Simulation summary

Formula & Space group & Method & Band centre from the Fermi level (filled shells, Sb 5s) [eV] & Electrons per atom (filled shells, Sb 5p) & Band centre from the Fermi level (filled shells, Sb 5p) [eV] & Electrons per atom (filled shells, Se 4p) & Band centre from the Fermi level (filled shells, Se 4p) [eV] \\
\hline
Y$_{6}$GeSb$_{2}$Se$_{3}$ & C2/m & r²SCAN+rVV10 & -9.88 & 3.9 & -2.89 & 4.7 & -4.82 \\